According to hybrid DFT (HSE06), Rb2K2Mg2SnSi (Amm2) has a calculated band gap E_g of 0.45 eV.